Computed values

1. orthorhombic Co6Al5Ge (Cmmm, #65): PBEsol+DMFT γ 35.56 mJ/(mol K²)
2. orthorhombic VCrB2 (Amm2, #38), at p = 10 GPa: PBEsol+DMFT γ 6.512 mJ/(mol K²)
3. orthorhombic YCo2In (Pmma, #51), (001) slab, 7.1 Å thick film: PBEsol+DMFT γ 37.484 mJ/(mol K²)
4. orthorhombic HfMoGe (Pnma, #62): PBEsol+DMFT γ 3.696 mJ/(mol K²)
5. CaCoGe (P4/nmm): PBEsol+DMFT γ 6.633 mJ/(mol K²)
6. orthorhombic CrCoB (Fmmm, #69): PBEsol+DMFT γ 16.146 mJ/(mol K²)
7. Ca3PdAs4 (Immm): PBEsol+DMFT γ 4.272 mJ/(mol K²)
8. tetragonal TaMoO4 (I4_1md, #109): PBEsol+DMFT γ 6.384 mJ/(mol K²)
9. tetragonal LaFe4Al8 (I4/mmm, #139), (001) in-plane biaxial strain of -1.5%: PBEsol+DMFT γ 130.5 mJ/(mol K²)
10. ZrCo5NiGe6 (Cmm2): PBEsol+DMFT γ 42.11 mJ/(mol K²)
11. cubic NbPt3 (Pm-3m, #221), (001) in-plane biaxial strain of -0.5%: PBEsol+DMFT γ 17.364 mJ/(mol K²)
12. RhCu2Al3 (Cmmm): PBEsol+DMFT γ 3.138 mJ/(mol K²)
13. VCo2Pb (Fm-3m): PBEsol+DMFT γ 50.16 mJ/(mol K²)
14. rhombohedral Nb2PtAl3 (R-3m, #166): PBEsol+DMFT γ 7.644 mJ/(mol K²)
15. orthorhombic Ti3MoCo2Si2Ge (Imm2, #44): PBEsol+DMFT γ 17.271 mJ/(mol K²)
16. hexagonal TiPd6Ge6 (P6/mmm, #191): PBEsol+DMFT γ 29.15 mJ/(mol K²)
17. TaNbW2 (Pmmm), -1.5% biaxial strain in the (001) plane: PBEsol+DMFT γ 6.284 mJ/(mol K²)
18. Ti3Sn, (110) thin film, t ≈ 10 Å, outermost Sn atoms replaced with Pb: PBEsol+DMFT γ 24.392 mJ/(mol K²)
19. monoclinic Co2Se3 (P2_1/m, #11), +0.5% uniaxial deformation along [001]: PBEsol+DMFT γ 8.530 mJ/(mol K²)
20. IrRh (I41/amd): PBEsol+DMFT γ 5.364 mJ/(mol K²)
21. trigonal NbVN2 (P3m1, #156): PBEsol+DMFT γ 7.488 mJ/(mol K²)
22. orthorhombic VWMo2Si8 (Cmm2, #35), (010) slab, 7.8 Å thick film: PBEsol+DMFT γ 15.86 mJ/(mol K²)
23. Ru2CuAl3, (010) thin film, approximately 12 Å thick, {110} in cubic notation, with iridium replacing the outermost ruthenium: PBEsol+DMFT γ 5.136 mJ/(mol K²)
24. tetragonal Pd3Ni (I4/mmm, #139): PBEsol+DMFT γ 27.936 mJ/(mol K²)
25. V2W, (10-10) thin film, approximately 11 Å thick, {211} in cubic notation, with niobium replacing the outermost vanadium: PBEsol+DMFT γ 10.758 mJ/(mol K²)
26. NiFe2Se4 (C2/m), -1.5% biaxial strain in the (001) plane: PBEsol+DMFT γ 97.86 mJ/(mol K²)
27. tetragonal Sc4NiIr3 (I4/mmm, #139): PBEsol+DMFT γ 9.584 mJ/(mol K²)
28. orthorhombic LaCoSi2 (Cmcm, #63): PBEsol+DMFT γ 12.756 mJ/(mol K²)
29. La2Fe17 (R-3m), -1% biaxial strain in the (0001) plane: PBEsol+DMFT γ 299.1 mJ/(mol K²)
30. tetragonal ZrVLi (P4/nmm, #129), at p = 2.5 GPa: PBEsol+DMFT γ 6.942 mJ/(mol K²)
31. Nb2H (C2/m): PBEsol+DMFT γ 4.398 mJ/(mol K²)
32. MnCo3 (P63/mmc), -1% biaxial strain in the (0001) plane: PBEsol+DMFT γ 33.948 mJ/(mol K²)